## TlCuCoCl5 (P1)
r2SCAN+U+rVV10 results
energy above hull: 49 meV/atom
density: 4.27 g/cm³
formation energy with spin-orbit coupling: -0.899 eV/atom